Calculated properties

r2SCAN+rVV10 run on C16H9ClO4 (No. 2) finished: chlorine 3p occupation number per atom = 5.1, chlorine 3p band centre (filled states only, valence band top at zero) = -3.02 eV